Computed values

When hexagonal LaPtSn (P-62m) is calculated with PBEsol + SOC, the phonon energy below which half of the resistivity at 77 K lies is 9.5 meV.

When Mo6AlGe (Pm-3) is calculated with r2SCAN, the phonon energy below which half of the resistivity at 77 K lies is 21 meV.

When tetragonal Sc3NiPd2 (P4/mmm) is calculated with r2SCAN, the phonon energy below which half of the resistivity at 77 K lies is 9.2 meV.

When tetragonal Tm2Pd2Pb (P4/mbm) is calculated with r2SCAN, the phonon energy below which half of the resistivity at 77 K lies is 8.2 meV.

We ran r2SCAN on HfCu2P2 (P-3m1) and found that its phonon energy below which half of the resistivity at 77 K lies is 14 meV.

When tetragonal Ca5Cu2Ga (I4/mcm) is calculated with r2SCAN, the phonon energy below which half of the resistivity at 77 K lies is 9.9 meV.

When beta-LiSn is calculated with PBEsol + SOC, the phonon energy below which half of the resistivity at 77 K lies is 8.6 meV.

When tetragonal Pd5ZnP (P4/mmm) is calculated with r2SCAN, the phonon energy below which half of the resistivity at 77 K lies is 9.6 meV.

When V-phase Sc2AlSi2 is calculated with r2SCAN, the phonon energy below which half of the resistivity at 77 K lies is 22 meV.

When tetragonal Nb3Te2 (I4/mmm) is calculated with PBEsol + SOC, the phonon energy below which half of the resistivity at 77 K lies is 14 meV.

When Sc2Ga2Te (R-3m) is calculated with PBEsol + SOC, the phonon energy below which half of the resistivity at 77 K lies is 14 meV.

We ran r2SCAN on CaNiRuB2 (I-4m2) and found that its phonon energy below which half of the resistivity at 77 K lies is 18 meV.

We ran r2SCAN on tetragonal Dy2Pd2In (P4/mbm) and found that its phonon energy below which half of the resistivity at 77 K lies is 9.4 meV.

When cubic Mg4Ir7As6 (Im-3m) is calculated with PBEsol + SOC, the phonon energy below which half of the resistivity at 77 K lies is 12 meV.

When DyAu2Si2 (I4/mmm) is calculated with r2SCAN, the phonon energy below which half of the resistivity at 77 K lies is 8.6 meV.